DFT results

* sodium molybdenum gallium fluoride (NaMoGa$_{2}$F$_{6}$) (Fm$\bar{3}$m): HISS conduction-band effective mass 0.54 m_e
* cesium thorium oxide (Cs$_{2}$ThO$_{3}$) (C2/m): r²SCAN conduction-band effective mass 0.77 m_e
* bismuth protactinium sulfide (BiPaS$_{4}$) (C2/m): r2SCAN+rVV10 conduction-band effective mass 2.60 m_e
* Ra₂Cu₂US₅ (#12): r²SCAN conduction-band effective mass 8.30 m_e
* YGeTe$_{3}$ (P$\bar{3}$1m): r2SCAN+D3(BJ) conduction-band effective mass 0.44 m_e
* barium gold oxide (BaAu$_{2}$O$_{2}$) (I4$_{1}$/amd): LDA conduction-band effective mass 0.31 m_e
* potassium thallium bromide (K$_{5}$TlBr$_{6}$) (C2/m): r2SCAN+rVV10 conduction-band effective mass 0.90 m_e
* barium scandium silver selenide (BaScAgSe$_{3}$) (P2$_{1}$/m), +1.6% biaxial (001) strain at constant perpendicular cell length: r²SCAN conduction-band effective mass 0.58 m_e
* CsAg$_{2}$Br$_{2}$F (P2$_{1}$/m): r2SCAN+rVV10 conduction-band effective mass 0.35 m_e
* scandium gallium nitride (Sc$_{6}$GaN$_{7}$) (I4/mmm): r²SCAN conduction-band effective mass 0.25 m_e
* In$_{3}$Al$_{4}$AsP$_{6}$ (R3m): r²SCAN conduction-band effective mass 0.37 m_e
* rubidium zirconium sulfide (Rb$_{2}$ZrS$_{3}$) (Cmcm): r2SCAN+rVV10 conduction-band effective mass 0.82 m_e
* Rb2NaNp3O12 (R-3m): r²SCAN conduction-band effective mass 48.00 m_e
* BaSrMgAsP (Cmc2$_{1}$): r2SCAN+rVV10 conduction-band effective mass 0.38 m_e
* cesium rubidium iodide (CsRb$_{4}$I$_{5}$) (R$\bar{3}$m): r2SCAN+rVV10 conduction-band effective mass 0.35 m_e
* CdMg$_{4}$Se$_{3}$Te$_{2}$ (Cm): r²SCAN conduction-band effective mass 0.19 m_e
* TlTiVO6 (P42nm): r²SCAN conduction-band effective mass 1.50 m_e
* lutetium niobium vanadium oxide (Lu$_{2}$NbVO$_{8}$) (I$\bar{4}$m2): r²SCAN conduction-band effective mass 1.51 m_e
* Li$_{4}$P$_{2}$S$_{6}$ (P$\bar{3}$m1): r²SCAN conduction-band effective mass 0.73 m_e
* C19H16N2O2 (P-1): r2SCAN+rVV10 conduction-band effective mass 15.00 m_e
* potassium actinium cobalt oxide (KAcCoO$_{4}$) (P2$_{1}$/m): r2SCAN+U conduction-band effective mass 30.00 m_e
* BTe$_{3}$O$_{3}$F$_{15}$ (P6$_{3}$/m), +3% biaxial (0001) strain at constant perpendicular cell length: r²SCAN conduction-band effective mass 1.24 m_e
* Cs$_{2}$Pu(PO$_{4}$)$_{2}$ (P$\bar{3}$m1): r²SCAN conduction-band effective mass 24.00 m_e
* NdSmO$_{2}$Se (P3m1): r²SCAN conduction-band effective mass 0.63 m_e
* GeSnSeTe (P6$_{3}$mc): HSE conduction-band effective mass 0.30 m_e
* magnesium zinc selenide (MgZnSe$_{2}$) (P3m1): GGA-PBEsol conduction-band effective mass 0.13 m_e
* sodium aluminum selenide (NaAlSe$_{2}$) (R$\bar{3}$m): GGA-PBEsol conduction-band effective mass 0.35 m_e
* C10H10N4OS (P-1): r2SCAN+rVV10 conduction-band effective mass 2.70 m_e
* NaInGeS$_{4}$ (Cmcm): r2SCAN+rVV10 conduction-band effective mass 0.29 m_e
* Cu$_{2}$CdSiSeS$_{3}$ (Cm): r²SCAN conduction-band effective mass 0.21 m_e
* Cu$_{2}$IBr$_{3}$ (Pm): r2SCAN+rVV10 conduction-band effective mass 5.50 m_e
* LiGa(PO4)F (P-1): r²SCAN conduction-band effective mass 0.53 m_e